Computed values

- S4SnV (P2/m): rVV10 mean distance d_avg of the 6 nearest atoms from the Sn site 2.615 Å